DFT results

With DFT-r2SCAN, we obtain for Cr₃GaMg₂S₈ (No. 166) a mn* parallel to the (001) plane of 0.48 mₑ and a me* along c of 0.42 mₑ.
Calculations on Al₂Rb₂Si₃O₁₀ (No. 43) with DFT-r2SCAN yield a bulk modulus divided by modulus of rigidity of 1.31, a speed of sound (longitudinal) of 4.53 km/s, a shear-wave speed cs of 2.79 km/s, a mean sound velocity vm of 3.08 km/s, a T_Debye of 368 K and a κ_min of 0.91 W/mK.
Calculations on CuZn2(BC4N4)3(CN)4 (Cm) with r2SCAN+rVV10 yield a magnetic moment per atom of 0.00 μB/atom.
With DFT-r2SCAN, we obtain for AuRhSr₄ (No. 123) a modulus of elasticity in shear of 11.4 GPa, a Young modulus of 30.6 GPa, a Poisson's ratio σ of 0.34, a density ρ of 5.24 g/cm3, a bulk modulus under hydrostatic loading of 31.2 GPa and a universal anisotropy of 5.6.
With DFT-r2SCAN, we obtain for ordered Sr₁.₅Ca₀.₅H₃F (No. 6) a density ρ of 3.35 g/cm3, an energy relative to competing phases of 22 meV per atom and a cohesive energy of 3.47 eV atom⁻¹.
Calculations on CaSr₂I₆ (No. 189) with DFT-r2SCAN (remark: doubtful) yield a reciprocal of the direction-averaged inverse hole effective mass of 0.879 mₑ.
Calculations on CrSb2 (Pnnm) with B3LYP yield a spin magnetic moment μS on the chromium atom of 3.37 μ_B. Experiment gives it an ordered moment of 1.94 μB (marcasite/loellingite type, for Cr, 4 K, neutron diffraction).
With DFT-r2SCAN, we obtain for ReCaO₄ (No. 60) an electron effective mass m* of 2.90 mₑ.
Calculations on ZrLiRb₂OF₅ (No. 107) with DFT-r2SCAN yield a minimum optical phonon frequency ω_min at the Γ point (imaginary modes negative) of 79.21 1/cm, a mean high-frequency relative permittivity of 2.339, a static refractive index n(0) averaged over directions of 1.530 and an extraordinary minus ordinary refractive index of 0.050.
With r2SCAN+U, we obtain for UBa₂K₃O₆ (No. 12) an elastic stiffness constant C11 of 127 GPa, an elastic stiffness constant C12 of 55.4 GPa, an elastic stiffness constant C13 of 26.3 GPa, an elastic stiffness constant C22 of 121 GPa, an elastic stiffness constant C23 of 19.5 GPa and an elastic stiffness constant C33 of 81.6 GPa.
Calculations on the bismuth vacancy (V(Bi)) in Bi₂Te₄O₁₁ (No. 14) (site 4e at 0.14 0.12 0.08) with r2SCAN with HSE06 band edges yield a (+/2+) double donor level above the valence band of 0.87 eV, a (+/2+) double donor level below the conduction band of 3.20 eV, a (−/+) transition level above the valence band of 1.19 eV, a (−/+) transition level below the conduction band of 2.88 eV, a (3−/−) transition level above the valence band of 1.41 eV and a (3−/−) transition level below the conduction band of 2.66 eV.
Calculations on TlPS₃ (No. 71) with DFT-r2SCAN yield a median energy of optical transitions of 5.852 eV.
With DFT-r2SCAN, we obtain for BaSr2Ga (Cmcm) a principal EFG component Vzz at the Ba site of -9.07 ×10²¹ V/m², a (Vxx − Vyy)/Vzz at the Ba site of 0.06, a Ba quadrupolar coupling constant CQ (absolute value) of 51.8 MHz, a highest-frequency Ba NQR line of 25.9 MHz, a principal EFG component Vzz at the Sr site of 3.18 ×10²¹ V/m² and a (Vxx − Vyy)/Vzz at the Sr site of 0.57.
Calculations on tantalum dioxide (No. 88) (at 600 K) with DFT-r2SCAN yield a phononic part of the thermal conductivity for heat flow along the crystallographic a axis of 3.1 W/mK, a lattice contribution to the b-axis thermal conductivity of 3.1 W/mK and a lattice thermal conductivity κl in the c direction of 3.6 W/mK.
Calculations on Cd₃Tm (No. 63) with DFT-r2SCAN yield a modulus of elasticity in shear of 30.6 GPa, a Young modulus of 79.5 GPa, a Poisson's ratio σ of 0.30, a density ρ of 9.28 g/cm3, a bulk modulus under hydrostatic loading of 65.3 GPa and a universal anisotropy of 0.77.
With r2SCAN with HSE06 band edges, we obtain for interstitial tin (Snᵢ) in ilmenite magnesium metastannate (in the growth that favours it most) a formation energy (charge +4, Fermi level at VBM) of -7.96 eV, a formation energy (charge +1, Fermi level at VBM) of 4.17 eV and a formation energy (charge 0, Fermi level at VBM) of 7.95 eV.